DFT results

With r2SCAN, we obtain for trigonal MgHfZrCN$_2$ [P3m1] a bulk elastic modulus of 204 GPa.

With LDA, we obtain for orthorhombic Li$_2$NaTaSe$_2$S$_2$ [Fmm2] an orientationally averaged effective hole mass (harmonic average) of 1.148 m_e.

Calculations on monoclinic Al$_3$AsSe$_3$ [Cm] with r²SCAN and r²SCAN+rVV10 yield a refractive index for light polarized at θ = 25° from z and φ = 0° from x of 2.448, a refractive index for light polarized at θ = 65° from z and φ = 180° from x of 2.466 and a refractive index n$_b$ (E ∥ b) of 2.475.

With r2SCAN, we obtain for the (011) facet of orthorhombic CuGaTeS [I2$_1$2$_1$2$_1$] (outermost layer S, subsurface Ga and, on the other side, outermost layer Cu, subsurface Te) a mean surface energy γ of 0.34 J/m2 and an azimuthally averaged mean surface stress (tensile > 0) of 0.2 N/m.

With Boltzmann equation in PET-MAD, on a structure that the potential relaxed and DFT didn't, we obtain for 3C-SiC [F-43m] (temperature: 300) a coherence (tunnelling) conductivity normalised to total κ$_L$ at 300 K (BTE, MLIP force constants) of 1.19 %, a proportion of heat-carrying phonon scattering due to 4-phonon interactions at 300 K (Peierls-Boltzmann equation, machine-learning force field) of 1.8 %, a MFP below which phonons contribute 50% of κ$_{lat}$ at 300 K (ML potential, BTE) of 531.8 nm, a κ$_L$ along a at 300 K (MLIP, BTE) of 471.87 W m-1 K-1, a BTE-calculated LTC along the b axis at 300 K using a machine-learning force field (MLFF) of 471.87 W m-1 K-1 and a κ$_L$ along c at 300 K (MLIP-BTE) of 471.87 W m-1 K-1. When SiC (F-43m) is measured, the thermal conductivity is 4.9 W/(cm K) (β).

Calculations on La(CN2)F [Cmcm] with r2SCAN yield an energy separation between the two highest valence bands of 0.43 eV.

With r²SCAN+rVV10, we obtain for trigonal Mg$_2$Ga$_2$S$_5$ [P-3m1] an upper limit of the phonon spectrum of 473 cm⁻¹, a ⟨ω$_{ph}$⟩ of 235 cm⁻¹, an equivalent Debye temperature for the first phonon frequency moment of 450 K, a max. phononic bandgap width of 33 cm⁻¹, a ZPVE of 43.6 meV atom⁻¹ and a specific heat at constant volume at 298 K of 0.571 J/(g K).

With r²SCAN+rVV10 shifted to the HSE06 gap, we obtain for NaAgBr4 [P21/c] a refractive index n (λ → ∞) of 2.74, an ε$_{inf}$ of 7.48, an optical constant n at 589 nm of 2.52, a double refraction at long wavelengths of 0.563, a Δn(589 nm) of 1.056 and a threshold energy for direct absorption of 1 per micrometer of 1.31 eV.